## Nb3Ti [P2/m, #10]
MACE-MPA-0 (machine-learned potential) results
unit cell volume (4 atoms): 71.86 Å³

## InCd2KS4 [I-42m, #121]
DFT (PBEsol) results
unit cell volume (Z = 2): 429.5 Å³
volume per atom: 26.84 Å³

## L12 Cu3Au [Pm-3m, #221]
MS2 results
cell volume: 51.30 Å³
number of atoms in the cell: 4

## HfV4SiN2 [P-6m2, #187]
DFT (PBEsol) results
cell volume: 95.30 Å³
number of formula units Z: 1

## B2 FeRh [Pm-3m]
r2SCAN meta-GGA results
unit cell volume (Z = 1): 26.78 Å³

## Al2SnCuS5 [P3m1, #156]
DFT-LDA results
cell volume (9 atoms): 158.8 Å³
volume per atom: 17.64 Å³

## Rb2Ge3P3 [C2/m]
r2SCAN+rVV10 results
unit cell volume: 860.5 Å³
number of atoms in the cell: 32

## zinc polonide [P63mc, #186]
r2SCAN0 results
unit-cell volume: 125.1 Å³
number of atoms in the cell: 4
volume per atom: 31.26 Å³

## silver iodate [Pca21, #29]
DFT-LDA results
unit-cell volume (Z = 8): 561.6 Å³

## In4ZnP4S [R3m, #160]
DFT (PBEsol) results
unit cell volume (hexagonal axes, 30 atoms): 729.4 Å³

## Ti3W [R-3m, #166]
DFT (PBE) results
cell volume V (hexagonal axes, 12 atoms): 198.6 Å³

## ZnIr2Mo [Cmmm, #65]
mBEEF results
conventional cell volume: 110.8 Å³
number of formula units Z: 2

## TiGeCSi [P3m1, #156]
PET-OMAD-S (machine-learned potential) results
volume of the conventional unit cell: 63.12 Å³
number of atoms in the cell: 4
volume per atom: 15.78 Å³

## Y2Ge [Pnma]
r2SCAN+rVV10 results
cell volume V (Z = 4): 308.3 Å³

## RuCrAs2 [Pmn21, #31]
r2SCAN meta-GGA results
cell volume: 124.6 Å³
number of formula units Z: 2
volume per atom: 15.57 Å³

## Al2Mo5Ti [P-4m2, #115]
r2SCAN meta-GGA results
volume of the unit cell (8 atoms): 121.9 Å³

## CoNiO2 [R-3m, #166]
DFT (PBE) results
unit cell volume (hexagonal axes, 12 atoms): 117.6 Å³

## Al2CoRh [Fm-3m, #225]
MACE-MPA-0 (machine-learned potential) results
volume of the conventional unit cell (Z = 4): 202.7 Å³
volume per atom: 12.67 Å³

## Pd3Ge2O5 [C2/m, #12]
r2SCAN meta-GGA results
conventional cell volume: 1779 Å³
number of atoms in the cell: 160
volume per atom: 11.12 Å³

## TaMnSr2O6 [C2/m, #12]
r2SCAN+U results
unit cell volume (Z = 2): 251.2 Å³

## Ca2AgAl7 [P4mm]
r2SCAN+SOC results
volume of the unit cell (10 atoms): 206.0 Å³

## Sn3Ge2C [I-4m2]
HSE06 hybrid DFT results
unit-cell volume (12 atoms): 286.8 Å³

## MgCr2O4 [Cmcm]
HSEsol results
cell volume: 253.7 Å³
number of formula units Z: 4

## PdNiPt2Fe8 [C2/m, #12]
PET-OMat-S (machine-learned potential) results
conventional cell volume (Z = 2): 308.9 Å³
volume per atom: 12.87 Å³